Simulation summary

1. Y₃Si₆N₁₁ (space group P4bm): r2SCAN mean Bader basin volume (Y) 13.6 Å³, mean Bader basin volume (Si) 3.1 Å³, mean Bader basin volume (N) 16.2 Å³
2. Pd₃LiCa₈ (space group P422): MACE-MPA-0 (machine-learned potential) lowest optical phonon at the zone centre (negative if imaginary) -39.36 cm⁻¹
3. SnTe (space group Pnma), holes: HSE06 + SOC Seebeck coefficient at 300 K (doping 1e+18 per cm³) 386 μV/K, Seebeck coefficient at 300 K (doping 1e+19 per cm³) 198 μV/K, Seebeck coefficient at 300 K (doping 1e+20 per cm³) 67 μV/K, Seebeck coefficient at 300 K (doping 1e+21 per cm³) 22 μV/K
4. AgYSrSe₃ (space group Cmcm), holes: r2SCAN + SOC highest power factor over relaxation time (with a coefficient of at least 100 microvolt per K, 300 K) 5.3 ×10¹⁰ W/(m K² s)
5. FeMnLiF₆ (space group P321): r2SCAN+U gap slope with pressure -45.1 meV/GPa, calculated gap slope with log volume 3.15 eV, calculated least direct gap slope with log volume 3.12 eV, log moment slope with log volume 0.07, hydrostatic bulk modulus 69.9 GPa
6. PdFeLi₄O₆ (space group C2): r2SCAN+U nearest neighbours (Fe–O) 1.87 Å, nearest neighbours (Pd–O) 1.99 Å, nearest neighbours (Li–O) 2.03 Å
7. MgCd2HgTe4 (space group I-42m), neutral Cd interstitial, 40-atom cell: M06 (remark: doubtful) calculated widest gap near the Fermi level 1.170 eV
8. ZnAu2F8 (space group P21/c), Zn on Au's site: r2SCAN with HSE06 band edges (remark: further charges may be stable) emission width at 300 K (electron capture at charge 0) 0.48 eV
9. Sn₂Mg₂As₃P(30-1) slab (space group C2): r2SCAN+rVV10 surface energy 0.82 J/m2
10. V3Rh (space group Pm-3n): PET-OMat-S (machine-learned potential) energy of formation -0.32 eV/atom
11. NaAuZn2Sn (space group I4mm), on the lattice of SrAuZn2Sn: PBEsol lowest optical phonon at the zone centre (negative if imaginary) 19.40 cm⁻¹
12. Mg₃SeS₂ (space group P-3m1): r2SCAN (remark: no self-trapped carrier was found) hole self-trapping energy 0.00 eV